cotunnite-type PbBr2 by r²SCAN+rVV10 → hole effective mass along the b axis 1.3 m_e, mh* (∥ a) 1.9 m_e, effective hole mass along the crystallographic c axis 3.1 m_e
La2AsSe (space group R-3m, no. 166) by r²SCAN+rVV10 → L* 57, redness (a*) -10, yellowness (b*) -5, CIELAB chroma C* 11
Hf5Ti (space group P-62m) by DFT (r2SCAN) → principal component of the electric field gradient at the titanium site 0.90 ×10²¹ V/m², ηQ(Ti) 0.00, size of the Ti NMR quadrupolar coupling CQ 5.38 MHz, Ti NQR frequency ν_NQR (highest line) 1.15 MHz
Li4TaNb3O12 (space group R3, no. 146), W atom occupying a Ta lattice site by hybrid DFT (HSE06) (remark: further charges may be stable) → emission FWHM at 300 K for hole capture in charge state 0 0.70 eV